First-principles data

1. V10Ge7 (P-31m): DFT (r2SCAN) resistivity times mean free path along worst axis 26.7 ×10⁻¹⁶ Ω m², spin polarisation of current -8 %
2. Ba₂NiRhSi₂ (P4̄m2, No. 115): r²SCAN+rVV10 resistivity times mean free path along worst axis 83.5 ×10⁻¹⁶ Ω m²
3. Sr3CaAu (Cm): DFT (r2SCAN) resistivity times mean free path along worst axis 55.5 ×10⁻¹⁶ Ω m², spin polarisation of current -11 %
4. Mg₃NiSc₄ (P4/mmm, No. 123): DFT (r2SCAN) resistivity times mean free path along worst axis 23.9 ×10⁻¹⁶ Ω m²
5. Au₂Ba₂Cu (C2/m, No. 12): DFT (r2SCAN) resistivity times mean free path along worst axis 34.0 ×10⁻¹⁶ Ω m²
6. BiGe₅Y₈ (I4̄, No. 82): DFT (r2SCAN) resistivity times mean free path along worst axis 68.8 ×10⁻¹⁶ Ω m², spin polarisation of current 65 %
7. EuLa₂Pb₃Pt₃ (Amm2, No. 38): DFT (r2SCAN) resistivity times mean free path along worst axis 53.7 ×10⁻¹⁶ Ω m²
8. Al₄Ba₂Ge₃In (P4̄m2, No. 115): DFT (r2SCAN) resistivity times mean free path along worst axis 143 ×10⁻¹⁶ Ω m²
9. Bi₂FeNb₄ (I4/mcm, No. 140): DFT (r2SCAN) resistivity times mean free path along worst axis 62.5 ×10⁻¹⁶ Ω m²
10. Mn₂SiY (R3m, No. 160): DFT (r2SCAN) resistivity times mean free path along worst axis 132 ×10⁻¹⁶ Ω m²
11. CuLa₄Te₃ (P2/c, No. 13): r²SCAN+rVV10 resistivity times mean free path along worst axis 66.3 ×10⁻¹⁶ Ω m², spin polarisation of current -17 %
12. ordered Ba₀.₅Sr₀.₅Sn₃ (R3̄m, No. 166): DFT (r2SCAN) resistivity times mean free path along worst axis 30.4 ×10⁻¹⁶ Ω m²
13. B₃MoZr (Cmcm, No. 63): DFT (r2SCAN) resistivity times mean free path along worst axis 18.9 ×10⁻¹⁶ Ω m²
14. Ag5InSn (C2/c): DFT (r2SCAN) resistivity times mean free path along worst axis 18.3 ×10⁻¹⁶ Ω m²
15. Fe₃RuSc₂ (P6₃/mmc, No. 194): DFT (r2SCAN) resistivity times mean free path along worst axis 28.6 ×10⁻¹⁶ Ω m², spin polarisation of current 55 %
16. Ca3Pd7Cu2 (R-3m): DFT (r2SCAN) resistivity times mean free path along worst axis 31.7 ×10⁻¹⁶ Ω m²